Computed values

crystal, symmetry, functional, result
Na₃Ta₃WN₈, R3̄m, r²SCAN, volume of the unit cell (hexagonal axes) 564.8 Å³; number of formula units Z 3
Na₂NiCl₄, Cmmm, r²SCAN+U, conventional cell volume 325.9 Å³; number of atoms in the cell 14
MoSb, P6̄m2, r²SCAN, unit-cell volume (Z = 1) 39.52 Å³
Y₂Sc₂AlInSb₆, P2/m, r²SCAN, conventional cell volume 329.2 Å³; number of formula units Z 1; volume per atom 27.43 Å³
Ta2Nb4Mo5W, Cm, r²SCAN, cell volume (24 atoms) 400.1 Å³
TaNbC2, R-3m, r²SCAN, "unit-cell volume (hexagonal axes, 12 atoms) 134.2 Å³"
MnFe₂S₄, Fd3̄m, r²SCAN+rVV10, conventional cell volume (Z = 8) 1010 Å³
Nd₂(CN₂)S₂, C2/m, r²SCAN, unit cell volume (14 atoms) 268.7 Å³
Li₆NbPS₈, F4̄3m, r²SCAN, unit-cell volume (64 atoms) 1749 Å³
Mo7C3, P63, r²SCAN, unit-cell volume 255.2 Å³; number of formula units Z 2
SnSi₃C₂Ge₂, Pm, GFN1-xTB (tight binding), volume of the unit cell 130.0 Å³; number of formula units Z 1
Ir₈Ni, I4/mmm, GFN1-xTB (tight binding), conventional cell volume (Z = 2) 272.8 Å³
KLi(N3)2, C2, r²SCAN, unit cell volume (16 atoms) 238.7 Å³
Li₄Sr₂PbGe, Pmm2, r²SCAN, unit cell volume (Z = 1) 200.1 Å³
hexagonal close-packed Al, -, PBE, cell volume V (2 atoms) 33.25 Å³
VWC, Pmn21, PBEsol, unit cell volume (Z = 2) 68.60 Å³
Rb₂TiBr₂Cl₄, I4/mmm, vdW-DF, cell volume (18 atoms) 575.8 Å³; volume per atom 31.99 Å³
YPdCdGe2, F222, AM05, unit cell volume (Z = 4) 380.2 Å³
Cd₆S₅Se, P3̄m1, MACE-MPA-0 (machine-learned potential), unit-cell volume (12 atoms) 255.9 Å³
V₂Ru₃Zn, P4/mmm, HSE06, unit cell volume (Z = 1) 79.61 Å³; volume per atom 13.27 Å³
LaPt₂AgSi₂, P3̄m1, PBEsol, unit-cell volume 109.3 Å³; number of atoms in the cell 6
TiNi₂, Immm, r²SCAN, cell volume (Z = 2) 73.05 Å³; volume per atom 12.18 Å³
CsMnSe₂, I4̄m2, r²SCAN, cell volume 244.7 Å³; number of formula units Z 2; volume per atom 30.59 Å³
TlPm(SeO₃)₂, C2/c, r²SCAN, unit cell volume (40 atoms) 676.0 Å³